When ZrRhAs (F-43m) is calculated with r2SCAN, the cell volume V (Z = 4) is 223.9 Å³.